We ran r2SCAN meta-GGA on AgMg11La in C2/m, No. 12 and found that its interband ε2 (0.5 eV) is 108, its interband ε2 (0.75 eV) is 70, its interband ε2 (1 eV) is 51, its interband ε2 (1.25 eV) is 44, its interband ε2 (1.5 eV) is 39 and its interband ε2 (2 eV) is 17.
We ran r2SCAN+rVV10 on Bi2La4AsN2 in C2/m, No. 12 and found that its elastic constant (C11) is 62.0 GPa, its elastic constant (C12) is 21.7 GPa, its elastic constant (C13) is 17.9 GPa, its elastic constant (C22) is 78.2 GPa, its elastic constant (C23) is 44.6 GPa and its elastic constant (C33) is 59.9 GPa.
We ran r2SCAN meta-GGA on Zn7Cu3 in C2/m, No. 12 and found that its colour CIELAB (L*) is 89, its colour CIELAB (a*) is 0.00, its colour CIELAB (b*) is 1 and its colour CIELAB (C*) is 1.
We ran r2SCAN+rVV10 on RbPbAs in P63mc and found that its energy above hull is 0.0 meV/atom, its cohesive energy is 2.78 eV/atom, its density is 5.87 g/cm³ and its formation energy with spin-orbit coupling is -0.438 eV/atom.
We ran r2SCAN+rVV10 on Ti3Bi4O12 in Aea2, No. 41 and found that its formation energy is -2.4 eV per atom.
We ran r2SCAN meta-GGA on Au7Rh in Fm-3m, No. 225 and found that its shear modulus is 17 GPa and its Young's modulus is 49 GPa.
We ran r2SCAN meta-GGA on Zn2BeS3 in P3m1, No. 156 (at 1 GPa) and found that its volume is 18 Å³ per atom.
When EuAu2S4O16 in C2/m, No. 12 is calculated with r2SCAN meta-GGA, the spin polarisation of current is 100 %.